Simulation summary

## potassium protactinium selenide K2PaSe3 (space group C2/m, no. 12)
r²SCAN+rVV10 results
magnitude of the spin contribution to the protactinium magnetic moment in the presence of SOC: 0.90 μB

## thallium nickel fluoride Tl3Ni2F7 (space group Cmmm, no. 65)
r²SCAN+U+rVV10 results
magnitude of the spin contribution to the nickel magnetic moment in the presence of SOC: 1.72 μB

## barium actinium iron oxide BaAcFeO4 (space group I4mm, no. 107)
r²SCAN+U results
magnitude of the spin contribution to the iron magnetic moment in the presence of SOC: 3.90 μB

## calcium ytterbium indium selenide CaYbInSe4 (space group Pnma, no. 62)
r²SCAN+rVV10 results
magnitude of the spin contribution to the ytterbium magnetic moment in the presence of SOC: 0.60 μB

## thallium lead copper fluoride Tl2PbCuF6 (space group P-1, no. 2)
DFT (r2SCAN) results
magnitude of the spin contribution to the copper magnetic moment in the presence of SOC: 0.75 μB

## La4CoAu3 (space group P4/mmm)
DFT (r2SCAN) results
magnitude of the spin contribution to the cobalt magnetic moment in the presence of SOC: 1.66 μB

## MnCoIr2 intermetallic (space group I-4m2, no. 119)
DFT (r2SCAN) results
magnitude of the spin contribution to the manganese magnetic moment in the presence of SOC: 3.43 μB
magnitude of the spin contribution to the cobalt magnetic moment in the presence of SOC: 1.67 μB

## Co2Pd2Pt5 intermetallic (space group P-1, no. 2)
DFT (r2SCAN) results
magnitude of the spin contribution to the cobalt magnetic moment in the presence of SOC: 2.28 μB
magnitude of the spin contribution to the palladium magnetic moment in the presence of SOC: 0.29 μB
magnitude of the spin contribution to the platinum magnetic moment in the presence of SOC: 0.35 μB
spin contribution to the total magnetic moment with SOC: 6.62 μB per formula unit

## Fe3V2Sb(PO4)6 (space group R3, no. 146)
r²SCAN+U results
magnitude of the spin contribution to the iron magnetic moment in the presence of SOC: 4.00 μB
magnitude of the spin contribution to the vanadium magnetic moment in the presence of SOC: 2.27 μB
spin contribution to the total magnetic moment with SOC: 5.00 μB per formula unit

## RhPt2 intermetallic (space group Cmcm, no. 63)
DFT (r2SCAN) results
magnitude of the spin contribution to the rhodium magnetic moment in the presence of SOC: 0.77 μB
magnitude of the spin contribution to the platinum magnetic moment in the presence of SOC: 0.31 μB
spin contribution to the total magnetic moment with SOC: 1.33 μB per formula unit

## rubidium uranium vanadium oxide RbUV2O8 (space group P-3m1, no. 164)
r²SCAN+U results
magnitude of the spin contribution to the uranium magnetic moment in the presence of SOC: 0.83 μB
spin contribution to the total magnetic moment with SOC: 0.93 μB per formula unit

## RaRhF6 (space group R-3m)
DFT (r2SCAN) results
magnitude of the spin contribution to the rhodium magnetic moment in the presence of SOC: 0.57 μB
spin contribution to the total magnetic moment with SOC: 0.99 μB per formula unit

## TiNbAuAl intermetallic (space group Pmmm, no. 47)
DFT (r2SCAN) results
magnitude of the spin contribution to the titanium magnetic moment in the presence of SOC: 0.49 μB

## EuCmO4 (space group R-3m)
DFT (r2SCAN) results
magnitude of the spin contribution to the europium magnetic moment in the presence of SOC: 5.90 μB
abs(ms) on Cm (SOC): 5.28 μB
magnitude of the spin contribution to the oxygen magnetic moment in the presence of SOC: 0.27 μB
spin contribution to the total magnetic moment with SOC: 10.82 μB per formula unit

## YbCd(OH)2Cl2 (space group P3m1)
r²SCAN+rVV10 results
magnitude of the spin contribution to the ytterbium magnetic moment in the presence of SOC: 0.13 μB
spin contribution to the total magnetic moment with SOC: 0.13 μB per formula unit

## strontium yttrium plutonium oxide Sr2YPuO6 (space group P2_1/c, no. 14)
r²SCAN+U results
magnitude of the spin contribution to the plutonium magnetic moment in the presence of SOC: 2.59 μB

## cerium copper tin sulfide Ce3CuSnS7 (space group P6_3, no. 173)
DFT (r2SCAN) results
magnitude of the spin contribution to the cerium magnetic moment in the presence of SOC: 0.98 μB
spin contribution to the total magnetic moment with SOC: 2.97 μB per formula unit

## CoPdPt3 intermetallic (space group C2/m, no. 12)
DFT (r2SCAN) results
magnitude of the spin contribution to the cobalt magnetic moment in the presence of SOC: 2.27 μB

## potassium neptunium sulfide KNpS2 (space group R-3m, no. 166)
r²SCAN+rVV10 results
magnitude of the spin contribution to the neptunium magnetic moment in the presence of SOC: 3.53 μB
spin contribution to the total magnetic moment with SOC: 3.88 μB per formula unit

## Tl2Cu3CrF12 (space group C2/m)
r²SCAN+U results
magnitude of the spin contribution to the copper magnetic moment in the presence of SOC: 0.80 μB
magnitude of the spin contribution to the chromium magnetic moment in the presence of SOC: 1.64 μB
spin contribution to the total magnetic moment with SOC: 1.00 μB per formula unit

## rubidium cobalt iodide Rb2CoI5 (space group I4mm, no. 107)
r²SCAN+U+rVV10 results
magnitude of the spin contribution to the cobalt magnetic moment in the presence of SOC: 2.42 μB
spin contribution to the total magnetic moment with SOC: 2.07 μB per formula unit

## MnPd4Au4 intermetallic (space group I4/mmm, no. 139)
DFT (r2SCAN) results
magnitude of the spin contribution to the manganese magnetic moment in the presence of SOC: 4.28 μB
spin contribution to the total magnetic moment with SOC: 4.91 μB per formula unit

## rubidium sodium plutonium oxide Rb3NaPu2O9 (space group P-3m1, no. 164)
r²SCAN+U results
magnitude of the spin contribution to the plutonium magnetic moment in the presence of SOC: 1.20 μB

## indium rhodium plutonium oxide InRhPuO6 (space group P-31c, no. 163)
DFT (r2SCAN) results
magnitude of the spin contribution to the plutonium magnetic moment in the presence of SOC: 2.06 μB

## vanadium tungsten oxide VW4O12 (space group Fmmm, no. 69)
r²SCAN+U results
magnitude of the spin contribution to the vanadium magnetic moment in the presence of SOC: 1.83 μB

## barium uranium telluride Ba3UTe7 (space group Imm2, no. 44)
r²SCAN+rVV10 results
magnitude of the spin contribution to the uranium magnetic moment in the presence of SOC: 1.96 μB
spin contribution to the total magnetic moment with SOC: 1.92 μB per formula unit

## rubidium lithium plutonium bromide RbLiPuBr5 (space group C2/c, no. 15)
r²SCAN+U results
magnitude of the spin contribution to the plutonium magnetic moment in the presence of SOC: 4.66 μB
spin contribution to the total magnetic moment with SOC: 4.86 μB per formula unit

## NiPt5 intermetallic (space group C2/m, no. 12)
DFT (r2SCAN) results
magnitude of the spin contribution to the nickel magnetic moment in the presence of SOC: 1.13 μB
magnitude of the spin contribution to the platinum magnetic moment in the presence of SOC: 0.26 μB
spin contribution to the total magnetic moment with SOC: 2.33 μB per formula unit

## Ni2Pd2Pt intermetallic (space group Immm, no. 71)
DFT (r2SCAN) results
magnitude of the spin contribution to the nickel magnetic moment in the presence of SOC: 0.99 μB
magnitude of the spin contribution to the palladium magnetic moment in the presence of SOC: 0.30 μB
magnitude of the spin contribution to the platinum magnetic moment in the presence of SOC: 0.43 μB
spin contribution to the total magnetic moment with SOC: 2.82 μB per formula unit

## ThFe2Al10 (space group Cmcm)
DFT (r2SCAN) results
magnitude of the spin contribution to the iron magnetic moment in the presence of SOC: 1.01 μB

## CuNi2TeO6 (space group P1, no. 1)
r²SCAN+U results
magnitude of the spin contribution to the copper magnetic moment in the presence of SOC: 0.68 μB
magnitude of the spin contribution to the nickel magnetic moment in the presence of SOC: 1.67 μB
spin contribution to the total magnetic moment with SOC: 1.00 μB per formula unit

## Co3Ir2 intermetallic (space group C2/m, no. 12)
DFT (r2SCAN) results
magnitude of the spin contribution to the cobalt magnetic moment in the presence of SOC: 2.04 μB
magnitude of the spin contribution to the iridium magnetic moment in the presence of SOC: 0.55 μB
spin contribution to the total magnetic moment with SOC: 6.92 μB per formula unit